Calculated properties

1. Ba2Au17 (space group R-3m, no. 166), element: Ba: a learned potential, harmonic, on a structure that the potential relaxed and DFT didn't ratio of the lowest phonon gap's upper edge to its lower (1 if there is no gap) by a learned potential 1, zero-point energy by a learned potential 16.6 meV per atom, vibrational entropy at 298 K by a learned potential 931 J/(mol K), mean frequency of Ba's vibrations by a learned potential 93 cm⁻¹, root-mean-square displacement of Ba along one axis at 298 K by a learned potential 0.101 Å
2. Ga4N3 (space group C2/m): a learned potential, harmonic, on a structure that the potential relaxed and DFT didn't ratio of the lowest phonon gap's upper edge to its lower (1 if there is no gap) by a learned potential 1.04, zero-point energy by a learned potential 62.4 meV per atom, vibrational entropy at 298 K by a learned potential 143.5 J/(mol K)
3. InGaAl2O6 (space group C2/c): a learned potential, harmonic, on a structure that the potential relaxed and DFT didn't ratio of the lowest phonon gap's upper edge to its lower (1 if there is no gap) by a learned potential 1.04, zero-point energy by a learned potential 81.0 meV per atom, vibrational entropy at 298 K by a learned potential 159 J/(mol K)
4. Sr4CoFeN4 (space group P2_1/m, no. 11): PET-OMat, harmonic, on a structure that the potential relaxed and DFT didn't ratio of the lowest phonon gap's upper edge to its lower (1 if there is no gap) by a learned potential 1.03, zero-point energy by a learned potential 45.6 meV per atom, vibrational entropy at 298 K by a learned potential 294 J/(mol K)
5. Nb3N4 (space group Cmcm, no. 63): PET-MAD, harmonic, on a structure that the potential relaxed and DFT didn't ratio of the lowest phonon gap's upper edge to its lower (1 if there is no gap) by a learned potential 1.04, zero-point energy by a learned potential 69.5 meV per atom, vibrational entropy at 298 K by a learned potential 121.8 J/(mol K)
6. Ta3Sb4 (space group C2/m): PET-MAD, harmonic, on a structure that the potential relaxed and DFT didn't ratio of the lowest phonon gap's upper edge to its lower (1 if there is no gap) by a learned potential 1, zero-point energy by a learned potential 24.5 meV per atom, vibrational entropy at 298 K by a learned potential 268.1 J/(mol K)
7. Ba2Sc2Te5 (space group Immm, no. 71): PET-MAD, harmonic, on a structure that the potential relaxed and DFT didn't ratio of the lowest phonon gap's upper edge to its lower (1 if there is no gap) by a learned potential 1.05, zero-point energy by a learned potential 19.7 meV per atom, vibrational entropy at 298 K by a learned potential 402.3 J/(mol K)
8. ScTa3N6 (space group Ia-3, no. 206): PET-MAD, harmonic, on a structure that the potential relaxed and DFT didn't ratio of the lowest phonon gap's upper edge to its lower (1 if there is no gap) by a learned potential 1.19, zero-point energy by a learned potential 72.6 meV per atom, vibrational entropy at 298 K by a learned potential 181 J/(mol K)
9. SrLaCuN2 (space group Cmcm, no. 63): PET-MAD, harmonic, on a structure that the potential relaxed and DFT didn't ratio of the lowest phonon gap's upper edge to its lower (1 if there is no gap) by a learned potential 1.4, zero-point energy by a learned potential 44.2 meV per atom, vibrational entropy at 298 K by a learned potential 143.0 J/(mol K)
10. CaCu3Sn4O12 (space group Im-3, no. 204): a learned potential, harmonic, on a structure that the potential relaxed and DFT didn't ratio of the lowest phonon gap's upper edge to its lower (1 if there is no gap) by a learned potential 1.13, zero-point energy by a learned potential 67.4 meV per atom, vibrational entropy at 298 K by a learned potential 380 J/(mol K)
11. ordered TlSbTe0.5S1.5 (space group P-1, no. 2): a learned potential, harmonic, on a structure that the potential relaxed and DFT didn't ratio of the lowest phonon gap's upper edge to its lower (1 if there is no gap) by a learned potential 1.21, zero-point energy by a learned potential 22.8 meV per atom, vibrational entropy at 298 K by a learned potential 182.4 J/(mol K)
12. Ba2NiPdO5 (space group P-1, no. 2): PET-OMat, harmonic, on a structure that the potential relaxed and DFT didn't ratio of the lowest phonon gap's upper edge to its lower (1 if there is no gap) by a learned potential 1.06, zero-point energy by a learned potential 53.5 meV per atom, vibrational entropy at 298 K by a learned potential 225.9 J/(mol K)
13. Ag2HfGeO5 (space group P2_1/c, no. 14): PET-MAD, harmonic, on a structure that the potential relaxed and DFT didn't ratio of the lowest phonon gap's upper edge to its lower (1 if there is no gap) by a learned potential 1.27, zero-point energy by a learned potential 55.5 meV per atom, vibrational entropy at 298 K by a learned potential 249.3 J/(mol K)
14. La3SnN (space group Pm-3m, no. 221), at: M: a learned potential, harmonic, on a structure that the potential relaxed and DFT didn't ratio of the lowest phonon gap's upper edge to its lower (1 if there is no gap) by a learned potential 1.52, zero-point energy by a learned potential 26.1 meV per atom, vibrational entropy at 298 K by a learned potential 202.5 J/(mol K), lowest phonon at M (negative if imaginary) by a learned potential 19 cm⁻¹
15. Ir2WO7 (space group P2_1, no. 4): PET-OMat, harmonic, on a structure that the potential relaxed and DFT didn't ratio of the lowest phonon gap's upper edge to its lower (1 if there is no gap) by a learned potential 1.03, zero-point energy by a learned potential 74.3 meV per atom, vibrational entropy at 298 K by a learned potential 175 J/(mol K)
16. Fe2Ni2Ir (space group Cmcm, no. 63): PET-OMat, harmonic, on a structure that the potential relaxed and DFT didn't ratio of the lowest phonon gap's upper edge to its lower (1 if there is no gap) by a learned potential 1, zero-point energy by a learned potential 33.3 meV per atom, vibrational entropy at 298 K by a learned potential 156.5 J/(mol K)
17. La3Ga5SiO14 (space group P3, no. 143): a learned potential, harmonic, on a structure that the potential relaxed and DFT didn't ratio of the lowest phonon gap's upper edge to its lower (1 if there is no gap) by a learned potential 1.04, zero-point energy by a learned potential 70.1 meV per atom, vibrational entropy at 298 K by a learned potential 465 J/(mol K)
18. TaNb5Sn2 (space group P-4m2): a learned potential, harmonic, on a structure that the potential relaxed and DFT didn't ratio of the lowest phonon gap's upper edge to its lower (1 if there is no gap) by a learned potential 1, zero-point energy by a learned potential 26.6 meV per atom, vibrational entropy at 298 K by a learned potential 291.2 J/(mol K)
19. Cu6InP3 (space group Pmm2, no. 25): PET-MAD, harmonic, on a structure that the potential relaxed and DFT didn't ratio of the lowest phonon gap's upper edge to its lower (1 if there is no gap) by a learned potential 1, zero-point energy by a learned potential 33.6 meV per atom, vibrational entropy at 298 K by a learned potential 332 J/(mol K)
20. K4FeTe3 (space group P2_1/m, no. 11): PET-OMat, harmonic, on a structure that the potential relaxed and DFT didn't ratio of the lowest phonon gap's upper edge to its lower (1 if there is no gap) by a learned potential 1.63, zero-point energy by a learned potential 16.7 meV per atom, vibrational entropy at 298 K by a learned potential 396.0 J/(mol K)
21. TiO2 (space group I41/amd): a learned potential, harmonic, on a structure that the potential relaxed and DFT didn't ratio of the lowest phonon gap's upper edge to its lower (1 if there is no gap) by a learned potential 1, zero-point energy by a learned potential 74.1 meV per atom, vibrational entropy at 298 K by a learned potential 49.8 J/(mol K) [experimental value: TiO2 (phase not stated): standard entropy = 50.33 J/(mol K) (298 K)]
22. POF7 (space group P1): a learned potential, harmonic, on a structure that the potential relaxed and DFT didn't ratio of the lowest phonon gap's upper edge to its lower (1 if there is no gap) by a learned potential 1.79, zero-point energy by a learned potential 72.1 meV per atom, vibrational entropy at 298 K by a learned potential 283.5 J/(mol K)
23. Ni11BeGe4 (space group I41/amd), element: Be: a learned potential, harmonic, on a structure that the potential relaxed and DFT didn't ratio of the lowest phonon gap's upper edge to its lower (1 if there is no gap) by a learned potential 1.08, zero-point energy by a learned potential 38.0 meV per atom, vibrational entropy at 298 K by a learned potential 450 J/(mol K), mean frequency of Be's vibrations by a learned potential 357 cm⁻¹, root-mean-square displacement of Be along one axis at 298 K by a learned potential 0.096 Å
24. Cu5GaO3S (space group P2_1/c, no. 14): PET-MAD, harmonic, on a structure that the potential relaxed and DFT didn't ratio of the lowest phonon gap's upper edge to its lower (1 if there is no gap) by a learned potential 1, zero-point energy by a learned potential 49.6 meV per atom, vibrational entropy at 298 K by a learned potential 293 J/(mol K)